Simulation summary

When monoclinic nickel hexathiohypodiphosphate (NiPS3) (C2/m) (uniaxially strained by +2% along [100]) is calculated with r2SCAN+rVV10, the longest distance from Ni to its first shell of neighbours is 2.471 Å and the mean transverse strain is -0.355 %.